{"formula": "ZnInF6", "sg": "R-3", "xc": "r2SCAN+D3(BJ)", "unit cell volume (hexagonal axes) [Å³]": 309.5, "number of formula units Z": 3}
{"formula": "orthorhombic Pd2Sn", "sg": "#62", "xc": "r2SCAN", "unit cell volume (Z = 4) [Å³]": 202.3}
{"formula": "rhombohedral Cu3Au3Ta2Te8", "sg": "#160", "xc": "r2SCAN+rVV10", "unit cell volume (hexagonal axes, 48 atoms) [Å³]": 1332, "volume per atom [Å³]": 27.75}
{"formula": "tetragonal HoTiGe", "sg": "#129", "xc": "PBEsol", "unit cell volume (Z = 2) [Å³]": 122.7}
{"formula": "L12 ScPt3", "sg": "Pm-3m", "xc": "PBE", "unit cell volume [Å³]": 64.24, "number of atoms in the cell": 4}
{"formula": "MgZrNi2", "sg": "P42/mmc", "xc": "r2SCAN", "volume of the unit cell (Z = 4) [Å³]": 244.2, "volume per atom [Å³]": 15.26}
{"formula": "trigonal Ti3CN2", "sg": "#164", "xc": "PBEsol", "cell volume (Z = 1) [Å³]": 56.94, "volume per atom [Å³]": 9.490}
{"formula": "orthorhombic Mg2Hf2Zn3Cd", "sg": "#69", "xc": "GAM", "cell volume [Å³]": 612.1, "number of atoms in the cell": 32}
{"formula": "tetragonal BiTh3Te2", "sg": "#123", "xc": "r2SCAN+rVV10", "unit cell volume (Z = 1) [Å³]": 173.8}
{"formula": "rhombohedral BaLa2SnO6", "sg": "#146", "xc": "MACE-MPA-0 (machine-learned potential)", "unit cell volume (hexagonal axes, 30 atoms) [Å³]": 524.0}
{"formula": "CaCd(CO3)2", "sg": "R32", "xc": "r2SCAN", "unit-cell volume (hexagonal axes) [Å³]": 361.5, "number of atoms in the cell": 30, "volume per atom [Å³]": 12.05}
{"formula": "LuGaSn", "sg": "Imma", "xc": "MACE-MPA-0 (machine-learned potential)", "unit cell volume [Å³]": 283.4, "number of atoms in the cell": 12}
{"formula": "ReMoSSe3", "sg": "P3m1", "xc": "rev-vdW-DF2", "unit cell volume [Å³]": 116.2, "number of atoms in the cell": 6}
{"formula": "hexagonal HgZnSe2", "sg": "#186", "xc": "r2SCAN+D3(BJ)", "unit cell volume [Å³]": 204.1, "number of formula units Z": 2}
{"formula": "tetragonal Sc2MgFeC", "sg": "#123", "xc": "r2SCAN", "conventional cell volume [Å³]": 81.40, "number of atoms in the cell": 5}
{"formula": "orthorhombic BaPa2F11", "sg": "#72", "xc": "r2SCAN", "unit cell volume [Å³]": 1131, "number of formula units Z": 4}
{"formula": "Ho2PdSn6", "sg": "Cmmm", "xc": "r2SCAN", "unit-cell volume (18 atoms) [Å³]": 443.9}
{"formula": "trigonal Ga3NAs2", "sg": "#156", "xc": "PBE", "volume of the unit cell (6 atoms) [Å³]": 117.8, "volume per atom [Å³]": 19.63}
{"formula": "trigonal Mg3Pt6HgGa2", "sg": "#143", "xc": "r2SCAN", "unit cell volume [Å³]": 388.3, "number of formula units Z": 2, "volume per atom [Å³]": 16.18}
{"formula": "rhombohedral ScYO3", "sg": "#161", "xc": "r2SCAN", "unit-cell volume (hexagonal axes, 30 atoms) [Å³]": 387.4, "volume per atom [Å³]": 12.91}
{"formula": "MnP-type IrSi", "xc": "HSE06", "cell volume V [Å³]": 111.5, "number of formula units Z": 4}
{"formula": "monoclinic Au3Sn4", "sg": "#12", "xc": "PBEsol", "unit cell volume (Z = 2) [Å³]": 329.2, "volume per atom [Å³]": 23.51}
{"formula": "tetragonal Hg2ZnSTe2", "sg": "#119", "xc": "Stillinger-Weber (force field)", "cell volume V [Å³]": 346.1, "number of atoms in the cell": 12}
{"formula": "Hf2Zr5N8", "sg": "R-3m", "xc": "r2SCAN", "unit cell volume (hexagonal axes, Z = 3) [Å³]": 545.4}
{"formula": "cubic V6SnGe", "sg": "#200", "xc": "HSE06", "volume of the conventional unit cell [Å³]": 111.9, "number of atoms in the cell": 8}
{"formula": "TaVMo", "sg": "P3m1", "xc": "r2SCAN+rVV10", "unit cell volume [Å³]": 46.86, "number of formula units Z": 1}
{"formula": "tetragonal ThTcSi", "sg": "#129", "xc": "PBEsol", "volume of the unit cell [Å³]": 121.6, "number of atoms in the cell": 6}
{"formula": "ScPb", "sg": "P4/mmm", "xc": "r2SCAN", "cell volume [Å³]": 48.78, "number of formula units Z": 1}
{"formula": "monoclinic CdClI", "sg": "#10", "xc": "HSE06+D3", "volume of the unit cell (6 atoms) [Å³]": 189.8, "volume per atom [Å³]": 31.63}
{"formula": "Ag3Cu", "sg": "Pm-3m", "xc": "r2SCAN+D3(BJ)", "cell volume V [Å³]": 61.95, "number of atoms in the cell": 4}
{"formula": "rhombohedral K3Ce3HfS8", "sg": "#166", "xc": "r2SCAN+rVV10", "unit cell volume (hexagonal axes) [Å³]": 1284, "number of atoms in the cell": 45}
{"formula": "monoclinic HfTi3O8", "sg": "#12", "xc": "r2SCAN", "unit-cell volume [Å³]": 262.2, "number of formula units Z": 2, "volume per atom [Å³]": 10.92}